Calculated properties

- CoNiSi2 (No. 146), dilute As dopant: r2SCAN enthalpy of solution of As 1.38 eV, dissolution energy of arsenic at saturation 1.55 eV, change in crystal volume on incorporating a single arsenic impurity 4.1 Å³, solution enthalpy difference (at saturation minus from the element) 0.17 eV